Calculated properties

RbTl2ZrI8 (P-1) by r2SCAN+rVV10 => distance to the convex hull 30 meV per atom, atomization energy per atom 2.91 eV per atom, DOS at the Fermi level 0.04 per eV per atom, unenhanced Sommerfeld coefficient γ 1.2 mJ/(mol K²), density 5.54 g/cc, heat of formation with spin-orbit effects included -0.939 eV per atom
Sr2Al7Sn (P-4m2) by r²SCAN => distance to the convex hull 51 meV per atom, atomization energy per atom 3.44 eV per atom, DOS at the Fermi level 0.24 per eV per atom, unenhanced Sommerfeld coefficient γ 5.7 mJ/(mol K²), density 3.43 g/cc, heat of formation with spin-orbit effects included -0.238 eV per atom
FeZn3 (P4/mmm) by r²SCAN => distance to the convex hull 25 meV per atom, atomization energy per atom 2.27 eV per atom, DOS at the Fermi level 0.32 per eV per atom, unenhanced Sommerfeld coefficient γ 3.00 mJ/(mol K²), density 7.88 g/cc
Fe4Ni3Pt (Pmma) by r²SCAN => distance to the convex hull 40 meV per atom, atomization energy per atom 4.92 eV per atom, DOS at the Fermi level 0.65 per eV per atom, unenhanced Sommerfeld coefficient γ 12.16 mJ/(mol K²), density 10.35 g/cc, heat of formation with spin-orbit effects included -0.133 eV per atom